First-principles data

Compound & Symmetry & Functional & Result \\
\hline
NaPdF$_{6}$ & R-3 & r²SCAN & unit cell volume (hexagonal axes) 326.9 Å³; number of atoms in the cell 24 \\
BaRhGe3 & I4mm & r²SCAN & cell volume (Z = 2) 212.1 Å³ \\
Cd$_{2}$SeTe & Pmn2$_{1}$ & PET-MAD-S 1.6 (machine-learned potential) & volume of the unit cell 255.5 Å³; number of formula units Z 2 \\
Y2CuAl & P4/mmm & rSCAN & conventional cell volume 88.72 Å³; number of formula units Z 1 \\
AuPd4 & Immm & EAM (force field) & unit cell volume 151.7 Å³; number of formula units Z 2; volume per atom 15.17 Å³ \\
AgInSnSe$_{4}$ & Imma & GGA-PBEsol & unit-cell volume (28 atoms) 713.9 Å³; volume per atom 25.50 Å³ \\
In$_{3}$GaAsSb$_{3}$ & R3m & r2SCAN+D4 & cell volume V (hexagonal axes) 757.7 Å³; number of formula units Z 3 \\
Cu6AuAl & P-6m2 & rMS-RPBEl & cell volume V 100.8 Å³; number of atoms in the cell 8 \\
BaZnF$_{4}$ (barium zinc fluoride) & R-3m & PET-MAD-S 1.6 (machine-learned potential) & conventional cell volume (hexagonal axes, Z = 3) 268.8 Å³ \\
La2AuInSe5 & Cmc21 & r2SCAN+rVV10 & volume of the unit cell (36 atoms) 936.7 Å³ \\
SrLa$_{2}$InN & P4/mmm & GGA-PBEsol & cell volume V (Z = 1) 133.0 Å³; volume per atom 26.60 Å³ \\
Cu$_{2}$CdSnS$_{2}$Se$_{2}$ & Fmm2 & PET-MAD-S 1.6 (machine-learned potential) & unit cell volume 730.9 Å³; number of atoms in the cell 32; volume per atom 22.84 Å³ \\
Ti$_{2}$Si$_{3}$C$_{5}$ & I-4m2 & MACE-MPA-0 (machine-learned potential) & conventional cell volume 231.6 Å³; number of atoms in the cell 20 \\
AlBNP & R3m & r²SCAN & unit-cell volume (hexagonal axes) 137.5 Å³; number of formula units Z 3 \\
PdNiGe & P4/nmm & LDA & cell volume (Z = 2) 77.74 Å³ \\
stannite Cu$_{2}$CdSiTe$_{4}$ & I-42m & HSE & cell volume V (16 atoms) 452.3 Å³; volume per atom 28.27 Å³ \\
cadmium cobaltite spinel & - & GGA-PBE & conventional cell volume (56 atoms) 600.8 Å³ \\
YAgSn2S4 & P2/m & r²SCAN & cell volume 185.0 Å³; number of formula units Z 1 \\
PbMn$_{2}$F$_{6}$ & Pnma & r2SCAN+U & unit-cell volume (Z = 4) 529.9 Å³; volume per atom 14.72 Å³ \\
AuTlS2 & P3m1 & PBE+D3(BJ) & conventional cell volume 101.2 Å³; number of atoms in the cell 4 \\
Zr$_{3}$InC$_{2}$Sb & R3m & GGA-PBEsol & volume of the conventional unit cell (hexagonal axes, Z = 3) 363.9 Å³; volume per atom 17.33 Å³ \\
Sn6NO & R-3 & HSE & volume of the unit cell (hexagonal axes) 515.9 Å³; number of atoms in the cell 24 \\
Th2OsPt3Si4 & P-4m2 & r²SCAN & conventional cell volume (10 atoms) 176.4 Å³ \\
Cu$_{2}$MnAl Heusler alloy & - & GGA-PBEsol & cell volume (Z = 4) 199.7 Å³; volume per atom 12.48 Å³ \\